First-principles data

chalcopyrite CdSiSb2 by AMSET without the carriers' screening of phonons (r²SCAN's bands fitted to HSE06's, with spin-orbit coupling) => AMSET-calculated mobility at 600 K for a hole concentration of 10¹⁹ cm⁻³ 174 cm2/V·s